{"compound": "rhombohedral Hg₂Sn₂SSeTe₂", "space_group": "R3m", "method": "PBEsol", "volume [Å³/atom]": 26.0}
{"compound": "monoclinic Mn₄LaCa₃O₁₂", "space_group": "Pm", "method": "r2SCAN+U", "volume [Å³/atom]": 10.8}